Calculated properties

Au4Sn2Bi3 (#12)
functional: r²SCAN
unit cell volume: 452.3 Å³
number of formula units Z: 2
volume per atom: 25.13 Å³

C15 YIr2 (Fd-3m)
functional: BLYP
unit cell volume (24 atoms): 455.3 Å³

NiPS3 (#12)
functional: revPBE
remark: it relaxed far from the starting structure
unit cell volume: 539.2 Å³
number of atoms in the cell: 20
volume per atom: 26.96 Å³

BaSe3 (Cmcm)
functional: PBEsol+D3(BJ)
unit cell volume: 480.7 Å³
number of atoms in the cell: 16

TlInTiF6 (Cm)
functional: r2SCAN+U
unit cell volume (18 atoms): 295.6 Å³
volume per atom: 16.42 Å³

Ca2Ni4Ge3P (#99)
functional: r²SCAN
unit cell volume (Z = 1): 157.9 Å³

TlHCO2 (Cmcm)
functional: r²SCAN
unit cell volume: 382.8 Å³
number of atoms in the cell: 20

LaMgAlSi2 (#156)
functional: r²SCAN
unit cell volume: 116.1 Å³
number of formula units Z: 1

W2Ta3Ni (#123)
functional: r2SCAN+rVV10
unit cell volume: 95.18 Å³
number of formula units Z: 1

NaTe2O6 (#1)
functional: r²SCAN
unit cell volume: 254.7 Å³
number of atoms in the cell: 18

Bi3GaS6 (#36)
functional: r2SCAN+rVV10
unit cell volume (Z = 4): 976.4 Å³

V2PdSi2 (#71)
functional: HSE
unit cell volume: 135.2 Å³
number of formula units Z: 2
volume per atom: 13.52 Å³

Ba6N2BiSb (#187)
functional: r²SCAN
unit cell volume (Z = 1): 338.3 Å³

rhombohedral BiI3
functional: optB86b-vdW
unit cell volume (hexagonal axes, Z = 6): 1024 Å³

Cu5GeP (#123)
functional: r²SCAN
unit cell volume: 89.95 Å³
number of formula units Z: 1

NiHf2GeTe5 (R3m)
functional: r2SCAN+rVV10
unit cell volume (hexagonal axes): 694.2 Å³
number of atoms in the cell: 27